{"formula": "Ta₀.₇₅Hf₀.₁₉La₀.₀₆O₂.₃₄₅ glass", "xc": "r2SCAN", "remark": "a learned potential made the glass", "static dielectric constant": 18.649}
{"formula": "Ge₁₇In₁₂Se₇₁ glass", "xc": "r2SCAN", "remark": "a learned potential made the glass", "static dielectric constant": 11.242}
{"formula": "As₃₆Ge₅Se₅₉ glass", "xc": "r2SCAN", "remark": "a learned potential made the glass", "static dielectric constant": 10.130}
{"formula": "As₁₃Se₆₆Si₂₁ glass", "xc": "r2SCAN", "remark": "a learned potential made the glass", "static dielectric constant": 6.919}
{"formula": "Al₀.₅₇B₀.₃₅Si₀.₀₈O₁.₅₄ glass", "xc": "r2SCAN", "remark": "a learned potential made the glass", "static dielectric constant": 6.569}
{"formula": "Si₀.₈₅Ti₀.₁₅O₂ glass", "xc": "r2SCAN", "remark": "a learned potential made the glass", "static dielectric constant": 4.579}
{"formula": "Hf₀.₅₄Mg₀.₃₄Si₀.₁₂O₁.₆₆ glass", "xc": "r2SCAN", "remark": "a learned potential made the glass", "static dielectric constant": 14.041}
{"formula": "La₀.₅₄Zr₀.₄₆OxNy glass (N/(N+O) = 0.12)", "xc": "r2SCAN", "remark": "a learned potential made the glass", "static dielectric constant": 25.1}
{"formula": "Si₀.₇₁Mg₀.₂₉O₁.₇₁ glass", "xc": "r2SCAN", "remark": "a learned potential made the glass", "static dielectric constant": 5.50}
{"formula": "Si₀.₆₁Ge₀.₂₆Ba₀.₁₃O₁.₈₇ glass", "xc": "r2SCAN", "remark": "a learned potential made the glass", "static dielectric constant": 6.346}
{"formula": "Sn₀.₇W₀.₁₉Zn₀.₁₁O₂.₀₈ glass", "xc": "r2SCAN", "remark": "a learned potential made the glass", "static dielectric constant": 16.811}
{"formula": "Si₀.₅₃Al₀.₂₆Ca₀.₂₁OxNy glass (N/(N+O) = 0.33)", "xc": "r2SCAN", "remark": "a learned potential made the glass", "static dielectric constant": 8.182}